We ran HSEsol on a (010) slab of monoclinic Ga₂Ag₇Au₂ (space group No. 12) (8.0 Å thin film) (remark: doubtful) and found that its density of states within about 0.2 eV of the Fermi level is 0.290 states/eV per atom.
When rhombohedral Al₃CuCo₃ (space group No. 160) (+1.5% [0001] uniaxial strain) is calculated with HSE, the density of states within about 0.2 eV of the Fermi level is 0.332 states/eV per atom, the spin polarisation near the Fermi level is -28.95 % and the largest spin moment on one atom is 2.077 μB.
We ran HSE on trigonal SnNiAuAg (space group No. 156) and found that its density of states within about 0.2 eV of the Fermi level is 0.242 states/eV per atom and its mean Fermi velocity is 5.836 10⁵ m/s.
When cubic PbPtMgLi (space group No. 216) is calculated with LDA (VWN), the density of states within about 0.2 eV of the Fermi level is 0.267 states/eV per atom and the mean Fermi velocity is 9.522 10⁵ m/s.